Computed values

O2 Ti1 (P3121) by PET-OMat-S (machine-learned potential) => unit-cell volume (Z = 3) 182.1 Å³
KRb3Cl4F4 (Amm2) by MACE-MPA-0 (machine-learned potential) => volume of the conventional unit cell 644.1 Å³, number of formula units Z 2, volume per atom 26.84 Å³
Zr3VRu4 (Im-3m) by r2SCAN => volume of the unit cell 263.3 Å³, number of formula units Z 2, volume per atom 16.46 Å³
BaBiSbB2O7 (R3) by HSE06 => volume of the unit cell (hexagonal axes, Z = 3) 510.4 Å³
NiGa2O4 (Imma) by r2SCAN+U => unit cell volume 289.8 Å³, number of formula units Z 4
PrN (Fm-3m) by r2SCAN => unit cell volume 129.0 Å³, number of formula units Z 4
Al2 As4 W1 (P1) by r2SCAN+rVV10 => cell volume (56 atoms) 1164 Å³, volume per atom 20.78 Å³
Cu1 P1 Si1 Zr1 (P4/nmm) by GAM => unit cell volume (8 atoms) 113.0 Å³
C2 Cu1 Ti4 (Cmcm) by r2SCAN => volume of the conventional unit cell (28 atoms) 353.4 Å³, volume per atom 12.62 Å³
Hf1 Se10 Sn4 (P-3m1) by r2SCAN+D3(BJ) => unit cell volume 391.2 Å³, number of atoms in the cell 15
In2 S1 Se2 (Immm) by PBEsol => unit cell volume (10 atoms) 245.2 Å³
B6 Co20 Mn3 (Fm-3m) by r2SCAN => unit-cell volume (116 atoms) 1137 Å³, volume per atom 9.800 Å³
Ta (Im-3m) by PBEsol => conventional cell volume (2 atoms) 35.26 Å³, volume per atom 17.63 Å³
Cl6 Mn1 Ru1 (C2) by r2SCAN+rVV10 => unit cell volume (16 atoms) 364.0 Å³
Ge6 In14 S28 Te1 (P-1) by r2SCAN => cell volume V (49 atoms) 1151 Å³
ordered KCd0.5Zn0.5As (P-6m2) by rVV10 => unit cell volume 175.0 Å³, number of atoms in the cell 6